Calculated properties

We ran MACE-MPA-0 (machine-learned potential) on Ag3Ir6Ru in P3m1, no. 156 and found that its lowest optical phonon at the zone centre (negative if imaginary) is 17.80 cm⁻¹.
When Al3CuTi2 in P3m1, no. 156 is calculated with MS-PBEl, the formation energy is -0.1 eV per atom.
We ran DFT (r2SCAN) on FeSSe in P2/m, no. 10 and found that its electron density of states mass is 5.0 m_e, its effective density of conduction states at 300 K is 2.8e+20 per cm³, its distance to the next conduction band is 0.12 eV, its hole mass is 0.89 m_e, its hole density of states mass is 1.4 m_e and its effective density of valence states at 300 K is 4.1e+19 per cm³.
When 1L-InSe supported on Ta2Se is calculated with r²SCAN+rVV10, the unrelaxed work of separation is 0.327 J/m², the spacing is 3.145 Å, the work function of the contact is 3.811 eV and the change of vacuum level on adding the sheet is 0.350 eV.
We ran HSE06 + spin-orbit coupling on hole transport in Cd2PSb3Sn2 in C2, no. 5 and found that its highest power factor over relaxation time (300 K) is 4.5 ×10¹⁰ W/(m K² s), its highest power factor over relaxation time (600 K) is 15 ×10¹⁰ W/(m K² s) and its highest power factor over relaxation time (900 K) is 30 ×10¹⁰ W/(m K² s).
We ran r²SCAN+rVV10 on 1L-PdS2/1L-PtSeTe and found that its binding energy is 15.92 meV/Å², its spacing is 3.406 Å and its interface dipole is 0.049 eV.
We ran r²SCAN shifted to the HSE06 gap on BeCeLaN3 in P21/m, no. 11 and found that its computed onset above band gap is 0.42 eV, its onset of direct absorption at 10 per μm is 2.30 eV, its direct absorption at 589 nm is 3.2 per μm and its efficiency of an ideal solar cell 0.5 μm thick by direct absorption is 20.4 %.
We ran HISS+SOC on K4Sb2Zn (10-10) in R-3m, no. 166 (6.9 Å thick layer) and found that its work function is 2.8 eV.
We ran r²SCAN+rVV10 on Y4SnS2 in Cmcm and found that its states at Fermi level with spin-orbit coupling is 0.71 per eV per atom.
When InLa2Pt2 in Cmmm, no. 65 is calculated with DFT (r2SCAN), the shear modulus is 28.7 GPa, the Young's modulus is 77.0 GPa, the Poisson ratio is 0.34, the density is 10.2 g/cm³, the hydrostatic bulk modulus is 79.8 GPa and the universal anisotropy index is 0.76.
When Fe2HfNb in P4/mmm, no. 123 is calculated with DFT (r2SCAN), the formation energy is 0.0 eV per atom.
When C5H6N3NaO7 (101) in P21/m, no. 11 (top layer Na, then H2N, from the bulk band edges) is calculated with r²SCAN+rVV10, the surface ionization energy is 6.5 eV.